Computed values

r2SCAN+rVV10 with HSE06 band edges gives a film of cubic PbS(111) on rhombohedral RbNdO2(0001) (remark: 4f levels left out) a valence offset (film less substrate) of 2.47 eV and a conduction offset (film less substrate) of -1.87 eV.

DFT (r2SCAN) gives manganese hexafluorozirconate (MnZrF6) (space group Fm-3m, cubic) (using the MnTiF6 cell parameters) a lowest optical phonon at the zone centre (negative if imaginary) of -132.1 cm⁻¹.

DFT (r2SCAN) predicts that Ti4WIr5 (space group P4/mmm, tetragonal) has an interband ε2 (3 eV) of 28 and an interband ε2 (5 eV) of 14.

r2SCAN+rVV10 gives AuTlSb (space group Pna2_1, orthorhombic) an elastic constant (C44) of 15.4 GPa, an elastic constant (C55) of 12.9 GPa and an elastic constant (C66) of 15.5 GPa.

r2SCAN+rVV10 gives a hexagonal V2AlC(10-10)/tetragonal CdZnTe2(100) [zincblende (110)] junction (remark: this method failed a lab check: work of separation) a work of separation of 0.92 J/m².

r2SCAN+rVV10 gives C18H16N2S4 (space group P2_1/c, monoclinic) an electrons per atom (filled shells, C 2p) of 2.8, a band centre from the valence band top (filled shells, C 2p) of -5.03 eV, an electrons per atom (filled shells, H 1s) of 0.7, a band centre from the valence band top (filled shells, H 1s) of -5.71 eV, an electrons per atom (filled shells, N 2p) of 3.6 and a band centre from the valence band top (filled shells, N 2p) of -3.87 eV.

DFT (r2SCAN) predicts that Li2MgSi (space group P-43m, cubic) has a distance to the next valence band of 0.02 eV.

r2SCAN+U gives CaCu3V4O12 (space group R-3) a shear modulus of 119 GPa, a Young's modulus of 305 GPa, a Poisson ratio of 0.28, a density of 5.37 g/cm³, a hydrostatic bulk modulus of 226 GPa and a universal anisotropy index of 0.11.